First-principles data

tetragonal Ni4Al in #87, compare: mixture / DFT-PBEsol / GGA-PBEsol atomic volume: 10.81 Å³ per atom / energy of formation ΔE_f (GGA-PBEsol): -0.325 eV atom⁻¹ / highest PBEsol on-site magnetic moment: 0.00 Bohr magnetons